Calculations on KSr<sub>2</sub>AcTe<sub>4</sub> (space group #10) with r²SCAN+rVV10 yield a cell volume (Z = 1) of 306.0 Å³.